crystal; symmetry; functional; effective density of valence states at 300 K [per cm³]; distance to the next valence band of its spin [eV]; distance to the valence top of the other spin [eV]
Cs2RbMnO4; Imm2; r²SCAN+U; 6.3e+20; 0.01; 1.21